When LuCmV2O8 (I-4m2, #119) is calculated with DFT-r2SCAN, the hole eff. mass (ab plane) is 13 m_0 and the hole eff. mass (c direction) is 6.3 m_0.
We ran r²SCAN+rVV10 on rubidium copper vanadium telluride (Rb2CuVTe4) (Fddd, #70) and found that its number of electrons in occupied 4p states per Rb atom is 6.0, its rubidium 4p band centre (filled states only, valence band top at zero) is -11.25 eV, its number of electrons in occupied 3d states per Cu atom is 9.8, its copper 3d band centre (filled states only, valence band top at zero) is -2.43 eV, its number of electrons in occupied 3d states per V atom is 3.9 and its vanadium 3d band centre (filled states only, valence band top at zero) is -1.89 eV.
When lanthanum platinum antimonide (LaPtSb) (F-43m, #216) (temperature: 900, bands: hse06, carriers: holes, doping: 19) is calculated with perturbation theory (r²SCAN), the electronic contribution to the dielectric constant as entered in AMSET is 20.2.
We ran BEEF-vdW on ZnGa2S4 (C2/m) and found that its mean atomic volume is 22 Å3/atom.